{"formula": "Ga2AlBSb4", "sg": "P-42m, No. 111", "xc": "B1WC", "unit-cell volume (8 atoms) [Å³]": 203.2}
{"formula": "ScSiGeNbTe8", "sg": "Cm, No. 8", "xc": "PET-OMAD-S (machine-learned potential)", "unit-cell volume [Å³]": 653.8, "number of formula units Z": 2, "volume per atom [Å³]": 27.24}
{"formula": "TaNb5W2", "sg": "I4/mmm", "xc": "PET-MAD-S 1.6 (machine-learned potential)", "unit-cell volume [Å³]": 282.1, "number of atoms in the cell": 16, "volume per atom [Å³]": 17.63}
{"formula": "SrCaCo2N2", "sg": "Pmmm, No. 47", "xc": "r2SCAN", "unit-cell volume [Å³]": 96.90, "number of atoms in the cell": 6}
{"formula": "Cs2LiOsO6", "sg": "Fmm2", "xc": "r2SCAN", "unit-cell volume (Z = 4) [Å³]": 666.8}
{"formula": "ZrTiZn2Si4", "sg": "P4mm, No. 99", "xc": "BLYP", "unit-cell volume [Å³]": 130.8, "number of formula units Z": 1}
{"formula": "Au4Cu4Ge", "sg": "I4/mmm", "xc": "r2SCAN", "unit-cell volume [Å³]": 269.6, "number of atoms in the cell": 18, "volume per atom [Å³]": 14.97}
{"formula": "Hf2AlC", "sg": "R3m, No. 160", "xc": "PET-OMAD-S (machine-learned potential)", "unit-cell volume (hexagonal axes) [Å³]": 195.8, "number of atoms in the cell": 12}
{"formula": "Nb6Mo5Pt", "sg": "Immm, No. 71", "xc": "r2SCAN", "unit-cell volume (24 atoms) [Å³]": 399.6}
{"formula": "MgCdZn4O6", "sg": "R3", "xc": "SevenNet-0 (machine-learned potential)", "unit-cell volume (hexagonal axes) [Å³]": 470.4, "number of formula units Z": 3, "volume per atom [Å³]": 13.07}
{"formula": "MnPd10", "sg": "C2/m", "xc": "PET-OMat-S (machine-learned potential)", "unit-cell volume (22 atoms) [Å³]": 334.1}
{"formula": "SrSeO4", "sg": "F-43m", "xc": "PBE", "unit-cell volume (24 atoms) [Å³]": 436.5}